Computed values

GeS2-II by PET-OMat-S (machine-learned potential) → cell volume 306.9 Å³, number of atoms in the cell 12